crystal & symmetry & theory & result \\
\hline
Hf2IrB2 & P4/mbm & r²SCAN & Hf 5d orbital occupancy per atom 3.0; occupied Hf 5d band center relative to the Fermi level -3.53 eV; Ir 5d orbital occupancy per atom 7.7; occupied Ir 5d band center relative to the Fermi level -3.87 eV; B 2p orbital occupancy per atom 2.6; occupied B 2p band center relative to the Fermi level -3.85 eV \\
Na2AcPuSe4 & P2/m & r2SCAN+rVV10 & shortest Pu–Se bond length 2.96 Å; shortest Na–Se bond length 3.02 Å; shortest Ac–Se bond length 3.07 Å \\